Calculated properties

When Mn2MgBr6 (C2/m, #12) is calculated with r2SCAN+U+rVV10, the mean atomic volume is 26.8 Å³ per atom.
We ran SevenNet-l3i5 (machine-learned potential) on Ni2Pt3Fe (P1, #1) (P1 configuration) and found that its mean atomic volume is 13.7 Å³ per atom.
When BiPd4Sr2As3 (P-4m2, #115) is calculated with r²SCAN, the mean atomic volume is 21.3 Å³ per atom.
We ran GGA-PBEsol on Ga2In3P2As3 (Imm2, #44) ((010) in-plane biaxial strain of -3.6%) and found that its mean atomic volume is 23.7 Å³ per atom.
When Y3SeP2 (Immm, #71) is calculated with HSE, the mean atomic volume is 23.0 Å³ per atom.
When Zn7Ru (Fm-3m, #225) (+2% [001] uniaxial strain) is calculated with GGA-PBEsol, the mean atomic volume is 13.7 Å³ per atom.
When Mg4AuGa3 (P4/mmm) is calculated with r²SCAN, the mean atomic volume is 18.2 Å³ per atom.
When CuLi2Cl4 (C2/m, #12) is calculated with r²SCAN, the mean atomic volume is 19.1 Å³ per atom.